First-principles data

Crystal; Symmetry; Theory; Mean Bader basin volume (Ta) [Å³]; Mean Bader basin volume (V) [Å³]; Mean Bader basin volume (Rh) [Å³]
RhTa2V; Ama2; r²SCAN; 15.6; 11.3; 20.7